First-principles data

* ErVO₄ (erbium vanadate) in I4₁/a, absolute temperature 300 K: DFT-r2SCAN frequency at 50% cumulative lattice thermal conductivity 63 cm^-1, frequency at 90% cumulative lattice thermal conductivity 243 cm^-1
* Y2ScN3 in P-3m1, at 300 K: DFT-r2SCAN frequency at 50% cumulative lattice thermal conductivity 119 cm^-1, frequency at 90% cumulative lattice thermal conductivity 334 cm^-1
* Ac₄O₂S₃F₂ in P3̄m1, absolute temperature 300 K: DFT-r2SCAN frequency at 50% cumulative lattice thermal conductivity 53 cm^-1, frequency at 90% cumulative lattice thermal conductivity 111 cm^-1
* SrSeO₄ (strontium selenate) in Cmcm, absolute temperature 300 K: DFT-r2SCAN frequency at 90% cumulative lattice thermal conductivity 131 cm^-1
* half-Heusler ScPdBi, absolute temperature 300 K: DFT-r2SCAN frequency at 50% cumulative lattice thermal conductivity 42 cm^-1, frequency at 90% cumulative lattice thermal conductivity 85 cm^-1
* CsNbO3 in P21/c, at 600 K: DFT-r2SCAN frequency at 50% cumulative lattice thermal conductivity 59 cm^-1, frequency at 90% cumulative lattice thermal conductivity 639 cm^-1
* Ag₂Cu₂TiS₄ in I4̄2m, absolute temperature 300 K: DFT-r2SCAN frequency at 50% cumulative lattice thermal conductivity 24 cm^-1, frequency at 90% cumulative lattice thermal conductivity 83 cm^-1
* Cd₅Se₄S in P3m1, absolute temperature 300 K: r2SCAN+rVV10 frequency at 50% cumulative lattice thermal conductivity 30 cm^-1, frequency at 90% cumulative lattice thermal conductivity 73 cm^-1
* In₄GeSb₂Te in I4̄2m, absolute temperature 600 K: r2SCAN+rVV10 frequency at 50% cumulative lattice thermal conductivity 28 cm^-1, frequency at 90% cumulative lattice thermal conductivity 70 cm^-1
* tavorite-type lithium cobalt fluorosulfate, absolute temperature 300 K: r2SCAN+U frequency at 50% cumulative lattice thermal conductivity 59 cm^-1, frequency at 90% cumulative lattice thermal conductivity 180 cm^-1
* Rb₃BS₃ in P2₁/c, absolute temperature 300 K: r2SCAN+rVV10 frequency at 50% cumulative lattice thermal conductivity 24 cm^-1, frequency at 90% cumulative lattice thermal conductivity 76 cm^-1
* Bi₁₂FeO₂₀ in I222, absolute temperature 300 K: r2SCAN+U frequency at 50% cumulative lattice thermal conductivity 27 cm^-1, frequency at 90% cumulative lattice thermal conductivity 264 cm^-1
* Hg₂GeSe₄ in I4̄, absolute temperature 300 K: r2SCAN+rVV10 frequency at 50% cumulative lattice thermal conductivity 19 cm^-1, frequency at 90% cumulative lattice thermal conductivity 46 cm^-1
* Ba₂MnO₄ in I4/mmm, absolute temperature 300 K: r2SCAN+U frequency at 50% cumulative lattice thermal conductivity 70 cm^-1, frequency at 90% cumulative lattice thermal conductivity 293 cm^-1
* AgMgGaSe₃ in Cm, absolute temperature 300 K: r2SCAN+rVV10 frequency at 50% cumulative lattice thermal conductivity 29 cm^-1, frequency at 90% cumulative lattice thermal conductivity 100 cm^-1
* MgNiTi2O6 in R3, at 300 K: r2SCAN+U frequency at 50% cumulative lattice thermal conductivity 83 cm^-1, frequency at 90% cumulative lattice thermal conductivity 182 cm^-1
* Ba(SCN)Cl in P2₁/m, absolute temperature 300 K: DFT-r2SCAN frequency at 50% cumulative lattice thermal conductivity 36 cm^-1
* BeP₂ (beryllium diphosphide) in C2/c, absolute temperature 600 K: DFT-r2SCAN frequency at 50% cumulative lattice thermal conductivity 106 cm^-1, frequency at 90% cumulative lattice thermal conductivity 215 cm^-1
* Zn₃MnSe₄ in P4̄3m, absolute temperature 600 K: DFT-r2SCAN frequency at 50% cumulative lattice thermal conductivity 27 cm^-1, frequency at 90% cumulative lattice thermal conductivity 58 cm^-1
* L12 Pt₃In, absolute temperature 300 K: DFT-r2SCAN frequency at 50% cumulative lattice thermal conductivity 54 cm^-1, frequency at 90% cumulative lattice thermal conductivity 120 cm^-1
* Sr₃US₆ in R3̄c, absolute temperature 300 K: r2SCAN+rVV10 frequency at 50% cumulative lattice thermal conductivity 37 cm^-1, frequency at 90% cumulative lattice thermal conductivity 157 cm^-1
* PdSnS in P2₁3, absolute temperature 300 K: DFT-r2SCAN frequency at 50% cumulative lattice thermal conductivity 47 cm^-1, frequency at 90% cumulative lattice thermal conductivity 88 cm^-1
* CsTmZnSe₃ in Cmcm, absolute temperature 300 K: r2SCAN+rVV10 frequency at 50% cumulative lattice thermal conductivity 39 cm^-1, frequency at 90% cumulative lattice thermal conductivity 102 cm^-1
* CrVMo₂O₆ in R3, absolute temperature 300 K: r2SCAN+U frequency at 50% cumulative lattice thermal conductivity 82 cm^-1, frequency at 90% cumulative lattice thermal conductivity 212 cm^-1
* NpOCl₄ in I4/m, absolute temperature 300 K: r2SCAN+rVV10 frequency at 50% cumulative lattice thermal conductivity 49 cm^-1, frequency at 90% cumulative lattice thermal conductivity 346 cm^-1
* SiS in Cmc21, at 300 K: r2SCAN+rVV10 frequency at 50% cumulative lattice thermal conductivity 121 cm^-1, frequency at 90% cumulative lattice thermal conductivity 261 cm^-1
* CuCoAlSe₄ in P4₁22, absolute temperature 600 K: DFT-r2SCAN frequency at 50% cumulative lattice thermal conductivity 44 cm^-1, frequency at 90% cumulative lattice thermal conductivity 84 cm^-1
* CdSb₂O₆ in P3̄1m, absolute temperature 300 K: DFT-r2SCAN frequency at 50% cumulative lattice thermal conductivity 74 cm^-1, frequency at 90% cumulative lattice thermal conductivity 279 cm^-1
* Mg4TeSe2S in P-4m2, at 600 K: r2SCAN+rVV10 frequency at 50% cumulative lattice thermal conductivity 46 cm^-1, frequency at 90% cumulative lattice thermal conductivity 112 cm^-1
* Ca₈N₄S in F4̄3m, absolute temperature 300 K: DFT-r2SCAN frequency at 50% cumulative lattice thermal conductivity 54 cm^-1, frequency at 90% cumulative lattice thermal conductivity 131 cm^-1
* spinel cobalt(II) chromite, absolute temperature 300 K: r2SCAN+U frequency at 50% cumulative lattice thermal conductivity 86 cm^-1, frequency at 90% cumulative lattice thermal conductivity 240 cm^-1
* MgGa₄O₇ in C2/c, absolute temperature 600 K: DFT-r2SCAN frequency at 50% cumulative lattice thermal conductivity 68 cm^-1, frequency at 90% cumulative lattice thermal conductivity 234 cm^-1